Compound; Theory; Result
hexagonal Re (0001) on orthorhombic PdS2 (001); r²SCAN+rVV10; "shortest distance across 2.32 Å; interface dipole 0.06 eV"
face-centered cubic Pt (100) on orthorhombic CaTiO3 (010); r²SCAN+rVV10; "shortest distance across 2.05 Å; interface dipole 0.978 eV"
cubic CoSi2 (111) on tetragonal AlInP2 (112) [zincblende (110)]; r²SCAN+rVV10; "shortest distance across 2.27 Å; interface dipole 0.85 eV"
tetragonal AlGaAs2 (001) [zincblende (100)] on B3 BeTe (100), fit 2; r²SCAN+rVV10; shortest distance across 2.25 Å
hexagonal YSi2 (10-11) on trigonal CaMg2As2 (0001), fit 2; r²SCAN+rVV10; "shortest distance across 2.55 Å; interface dipole 0.832 eV"
rhombohedral Ca2AsI (10-11) on grossite CaAl4O7 (11-1); r²SCAN+rVV10; shortest distance across 2.26 Å
Fm-3m Cu(100) on P21/c ZnAs2(100); r²SCAN+rVV10; "shortest distance across 2.38 Å; interface dipole 0.352 eV"
P42/nmc Nb4O5(100) on P-4m2 AlInP2(100) [zincblende (110)]; r²SCAN+rVV10; "shortest distance across 1.77 Å; interface dipole -1.16 eV"